DFT results

At the GFN1-xTB (tight binding) level, Al4GaP5 in #8 shows a cell volume of 432.4 Å³, a number of formula units Z of 2 and a volume per atom of 21.62 Å³.
At the HSE06+D3 level, chalcopyrite LiInSe2 in I-42d shows a conventional cell volume (16 atoms) of 395.5 Å³ and a volume per atom of 24.72 Å³.
At the HSE06 hybrid DFT level, Ba2Mg2Al in C2/m shows a unit cell volume of 356.9 Å³ and a number of atoms in the cell of 10.
According to PET-OMat-S (machine-learned potential), CaRhPdGe2 in #119 has a volume of the conventional unit cell of 187.0 Å³, a number of formula units Z of 2 and a volume per atom of 18.70 Å³.